We ran r2SCAN meta-GGA on BaCu2F7 (Imma) and found that its crystallographic density Dx is 4.32 g/cm3, its cohesive energy Ec is 4.08 eV per atom and its DOS(EF) is 0.302 per eV per atom. We ran r2SCAN meta-GGA on AcSbO₄ (I4₁/a) and found that its crystallographic density Dx is 7.37 g/cm3, its signed distance to the hull of all other phases (positive above) is 67 meV atom⁻¹ and its cohesive energy Ec is 5.43 eV per atom. We ran r2SCAN meta-GGA on BaAc₂PtO₅ (Pnma) and found that its crystallographic density Dx is 8.71 g/cm3, its signed distance to the hull of all other phases (positive above) is 37 meV atom⁻¹ and its cohesive energy Ec is 6.02 eV per atom. We ran r2SCAN meta-GGA on NaCrTe (P4/nmm) and found that its crystallographic density Dx is 4.56 g/cm3, its signed distance to the hull of all other phases (positive above) is 129 meV atom⁻¹ and its cohesive energy Ec is 2.87 eV per atom.